## PtCo2PdNi4 (Pmmm), -1% uniaxial strain along [100]
PBEsol+DMFT results
linear specific heat coefficient γ: 189.20 mJ/(mol K²)